Computed values

SmMoFe₁₁ (space group Imm2) by r²SCAN (remark: 4f moments left out) -> magnetic moment 2.0 μB/atom